First-principles data

Crystal & Space group & Theory & Result \\
\hline
MgPtAu2 & I-4m2 & r²SCAN & average imaginary part of the interband relative permittivity (800–2500 nm) 18 \\
MnScAlSe₄ & P3m1, trigonal & r²SCAN+rVV10 & atomic volume 24.2 A^3/atom \\